DFT results

r²SCAN run on Zr3Y4O12 in P1, at 300 kelvin finished: median free path (heat carriers) = 31 nm, median speed (heat carriers) = 3.9 km/s, median lifetime (heat carriers) = 6.4 ps
r2SCAN+U run on BaMn2P4O14 in P-1, at 600 kelvin finished: median free path (heat carriers) = 4.4 nm, median speed (heat carriers) = 2.5 km/s, median lifetime (heat carriers) = 2.2 ps